Q: What does r2SCAN+rVV10 give for P-3m1 AgScSe2(10-10) on P63mc ZnO(0001)A?
A: The interfacial work of separation is 1.72 J/m^2, the minimum distance across the interface d_min is 1.88 Å and the interface dipole barrier is 0.503 eV.

Task: estimate the r2SCAN+rVV10 result for P4/mmm FePt(001)/C2/m Ga2O3(100) (remark: this method failed a lab check: work of separation).
Answer: interfacial work of separation 1.38 J/m^2

Task: estimate the r2SCAN+rVV10 result for the matlockite-type LaOCl(001)/W(110) interface (remark: this method failed a lab check: a work of adhesion's change between two substrates).
Answer: interfacial work of separation 0.60 J/m^2, metal–substrate work of adhesion Wa (not exceeding 2σ_metal) 0.60 J/m^2 and Young's contact angle 148 deg

Task: estimate the r2SCAN+rVV10 result for P6/mmm SrAg5(0001)/Pbcm CaNb2O4(010) (remark: this method failed a lab check: work of separation).
Answer: interfacial work of separation 0.98 J/m^2

Task: estimate the r2SCAN+rVV10 result for Fm-3m LiI(100)/Pm-3m Ca3BiN(100), coincidence cell 2.
Answer: interfacial work of separation 0.694 J/m^2, minimum distance across the interface d_min 1.85 Å and interface dipole barrier 0.342 eV

Q: What does r2SCAN+rVV10 give for P-4m2 InGaP2(100) [zincblende (110)]/P42/mnm GeO2(110)?
A: The interfacial work of separation is 0.747 J/m^2, the minimum distance across the interface d_min is 1.66 Å and the interface dipole barrier is -1.45 eV.

Q: What does r2SCAN+rVV10 give for R-3m Ca2PI(0001)/P63/m Si3N4(10-10)?
A: The interfacial work of separation is 0.335 J/m^2, the minimum distance across the interface d_min is 2.85 Å and the interface dipole barrier is -1.87 eV.

Q: What does r2SCAN+rVV10 give for P213 ZrOS(110) on Ia-3d Y3Al5O12(110)?
A: The interfacial work of separation is 1.83 J/m^2, the minimum distance across the interface d_min is 1.84 Å and the interface dipole barrier is 1.32 eV.

Q: What does r2SCAN+rVV10 give for P-3m1 SrZn2As2(0001)/Fm-3m Rb2TeCl6(111)?
A: The interfacial work of separation is 0.352 J/m^2, the minimum distance across the interface d_min is 2.90 Å and the interface dipole barrier is 0.939 eV.

Task: estimate the r2SCAN+rVV10 result for Fm-3m Pt(100) on Pnnm PtGe2(101).
Answer: interfacial work of separation 3.68 J/m^2 and minimum distance across the interface d_min 2.37 Å

Task: estimate the r2SCAN+rVV10 result for P63mc InN(0001)A/P3121 BiPO4(0001).
Answer: interfacial work of separation 1.74 J/m^2 and minimum distance across the interface d_min 2.13 Å

Q: What does r2SCAN+rVV10 give for C2/c VS4(010) on C2/m Zn2V2O7(110)?
A: The interfacial work of separation is 0.328 J/m^2, the minimum distance across the interface d_min is 2.56 Å and the interface dipole barrier is -0.842 eV.